First-principles data

With r²SCAN, we obtain for Ca2In8Ga (P4/mmm) a states at the Fermi level per eV per atom of its element (Ca 3d) of 0.34, a states at the Fermi level per eV per atom of its element (In 5s) of 0.10, a states at the Fermi level per eV per atom of its element (In 5p) of 0.31, a states at the Fermi level per eV per atom of its element (Ga 4s) of 0.075 and a states at the Fermi level per eV per atom of its element (Ga 4p) of 0.19.